Computed values

r²SCAN predicts that Y5GaS4 [I4/m, #87] has a cell volume (20 atoms) of 443.0 Å³. r²SCAN predicts that NbIrCuAl [P42/mmc] has a cell volume of 117.5 Å³ and a number of formula units Z of 2. r2SCAN+U gives Y5Mo2O12 [C2, #5] a cell volume (38 atoms) of 502.4 Å³. r2SCAN+rVV10 predicts that Sc3SeBr4Cl3 [P3m1, #156] has a cell volume (Z = 1) of 302.3 Å³ and a volume per atom of 27.48 Å³. r²SCAN gives L12 YIn3 a cell volume of 98.31 Å³ and a number of formula units Z of 1. r2SCAN+U gives LaIn(BO3)2 [R-3, #148] a cell volume (hexagonal axes, 30 atoms) of 364.2 Å³. mBEEF gives Ba2ScRuO6 [Fm-3m, #225] (remark: not the ground state) a cell volume (40 atoms) of 546.9 Å³. PBE gives TiIrP [F-43m] a cell volume of 195.1 Å³ and a number of atoms in the cell of 12. PBE predicts that In3NPAs [Imm2, #44] has a cell volume (Z = 2) of 284.5 Å³. r²SCAN predicts that CaCo2MnO6 [Cmcm, #63] has a cell volume (Z = 4) of 448.4 Å³. r²SCAN predicts that Rb6GaP2 [Ibam, #72] has a cell volume (Z = 4) of 1920 Å³. r2SCAN+rVV10 gives La2AsP [P4/mmm] a cell volume of 114.3 Å³ and a number of formula units Z of 1. GFN1-xTB (tight binding) predicts that zincblende aluminium phosphide has a cell volume (Z = 4) of 172.0 Å³ and a volume per atom of 21.50 Å³. PBE predicts that MgZn3O4 [P-43m] has a cell volume of 98.63 Å³ and a number of formula units Z of 1. EAM (force field) predicts that TaWMo [P3m1, #156] has a cell volume of 49.32 Å³ and a number of formula units Z of 1. PBEsol gives SrNiIrSn2 [P4/nmm, #129] a cell volume of 213.4 Å³, a number of formula units Z of 2 and a volume per atom of 21.34 Å³. HSEsol predicts that NaCl-type strontia has a cell volume of 132.9 Å³ and a number of formula units Z of 4. GFN1-xTB (tight binding) gives SnSi6C [Cm, #8] a cell volume (16 atoms) of 311.3 Å³ and a volume per atom of 19.45 Å³. LDA predicts that Hf3AlB8 [P6/mmm, #191] has a cell volume of 110.8 Å³ and a number of atoms in the cell of 12. r²SCAN gives Pt5ZnAl2 [Pbam] a cell volume of 231.2 Å³ and a number of atoms in the cell of 16. LDA predicts that Cu2MoSe4 [P-42m, #111] has a cell volume (7 atoms) of 155.2 Å³ and a volume per atom of 22.17 Å³. PBE+D3 gives osmium digermanide [C2/m, #12] a cell volume (Z = 4) of 187.3 Å³. BLYP predicts that Rb3Ti3O(PO4)3(P2O7) [Pca2_1, #29] has a cell volume of 1829 Å³, a number of formula units Z of 4 and a volume per atom of 14.75 Å³. r²SCAN gives BeGa2SiN4 [Pc, #7] a cell volume (Z = 2) of 156.0 Å³ and a volume per atom of 9.750 Å³. HSE06 predicts that Ga4B2PSb5 [P3m1] has a cell volume (12 atoms) of 282.7 Å³ and a volume per atom of 23.56 Å³. HSE06 predicts that low-cristobalite aluminum orthophosphate has a cell volume of 378.6 Å³ and a number of atoms in the cell of 24. HSE12s predicts that HfZr2N3 [P-6m2, #187] has a cell volume of 140.7 Å³, a number of formula units Z of 2 and a volume per atom of 11.72 Å³. PET-MAD-S 1.6 (machine-learned potential) gives HC2N3 [Cmc2_1, #36] a cell volume (Z = 4) of 137.8 Å³. r2SCAN0 predicts that Rb(H2SeO3)(HSeO3) [P2_12_12_1, #19] has a cell volume (Z = 4) of 658.6 Å³ and a volume per atom of 13.72 Å³. r²SCAN predicts that Hf2CoGe2 [C2/m, #12] has a cell volume of 326.0 Å³ and a number of formula units Z of 4. PBEsol predicts that cesium lead tribromide [R-3c, #167] has a cell volume (hexagonal axes, Z = 6) of 1183 Å³. PBEsol gives GeSnO3 [Pm-3m] a cell volume of 64.45 Å³, a number of atoms in the cell of 5 and a volume per atom of 12.89 Å³.